{"formula": "Ca5Rh2Au", "sg": "I4/mcm", "xc": "r²SCAN", "ρλ along the worst axis [×10⁻¹⁶ Ω m²]": 32.1}